We ran GW (G0W0 from r2SCAN) on barium yttrium copper telluride (BaYCuTe3) (space group Cmcm) and found that its quasiparticle weight at valence top is 0.75 and its quasiparticle weight at conduction bottom is 0.78.
When Ge8Se7S (space group P-1) is calculated with GW (G0W0 from r2SCAN), the quasiparticle weight at valence top is 0.77, the quasiparticle weight at conduction bottom is 0.78 and the computed band gap with spin-orbit coupling is 1.58 eV.